Computed values

| crystal | symmetry | case | theory | result |
|---|---|---|---|---|
| CaFe2O4-type O4SrY2 (001) | - | O-terminated, with O and Sr beneath | r²SCAN | surface energy 1.0 J/m² |
| Y2PdAg | Amm2 | - | SOGGA | formation energy -0.6 eV per atom |
| Sb(01-12)–1L MoTe2 interface | - | - | r²SCAN+rVV10 | unrelaxed work of separation 0.387 J/m²; spacing 3.464 Å; work function of the contact 4.249 eV; change of vacuum level on adding the sheet 0.059 eV |
| NaLiFe2Cl8 | I-4m2 | - | r²SCAN+U+rVV10 shifted to the HSE06 gap | onset of direct absorption at 1 per μm 3.63 eV; calculated onset above band gap 0.05 eV; onset of direct absorption at 10 per μm 3.68 eV; direct absorption at 589 nm 0.00 per μm; efficiency of an ideal solar cell 0.5 μm thick by direct absorption 0.8 % |
| LaSr4Te5 | I4/mmm | - | r²SCAN+rVV10, for the best-conducting or the mean polarisation | photon energy at which transitions between bands give an ε2 of 1 for the best-conducting or the mean polarisation 1.14 eV; energy of the lowest plasmon for the best-conducting or the mean polarisation 0.94 eV |
| Cs3ZnH5 | I4/mcm | Cu on Zn's site, in equilibrium with the phases into which the crystal would decompose | r²SCAN with HSE06 band edges | formation energy with Fermi level at valence band top (charge +2) 0.88 eV; formation energy with Fermi level at valence band top (charge +1) 0.10 eV; formation energy with Fermi level at valence band top (charge 0) 1.48 eV; formation energy with Fermi level at valence band top (charge -1) 2.94 eV |
| Ga4GeRu5 | P4/mmm | - | r²SCAN | volume 13 Å³ per atom |
| O12S3Sn2 | P-1 | - | r²SCAN | electron effective mass 2.70 electron masses |